DFT results

## vacancy-ordered double perovskite cesium hafnium iodide (111) surface, outermost layer CsI3, subsurface Hf, from the bulk band edges
HSE06 hybrid DFT results
conduction band minimum below the vacuum level: 3.1 eV